When AuCu3-type LaPd3 is calculated with HSE, the cell volume (Z = 1) is 74.04 Å³. When Sc2ZrZnC in P4/mmm is calculated with GGA-PBEsol, the unit cell volume is 88.00 Å³ and the number of atoms in the cell is 5.